Computed values

crystal  space group  case  method  remark  average electron effective mass [m0]
Tl4GeSiSe6  P1  -  r2SCAN+rVV10  -  0.56
Ca2LaNbO6  R3  -  r²SCAN  -  4.70
C12H24N2S2  P-1  at 4.5 gigapascals  HISS  -  2.13
Be4Zn3CdS2Te6  Fmm2  -  HLE16  -  0.26
Ba2Bi2O2TeS2  C2/m  -  MS0  -  0.36
Ba2GeS3F2  Pnma  -  r²SCAN  -  2.10
cobalt pyrophosphate (Co2P2O7)  C2/c  -  r2SCAN+U  -  28.00
La7FeBr12  R-3  -  r2SCAN+rVV10  -  4.10
RbK2Cu3P2  R-3m  uniaxial [11-20] strain of +2.25%  GGA-PBEsol  doubtful  0.39
ScInO3  Pna21  -  HSE  -  0.37
BaPdS2  Cmcm  -  r2SCAN+rVV10  -  0.59
Cs3NdAc2Se6  C2/m  -  r2SCAN+rVV10  -  0.52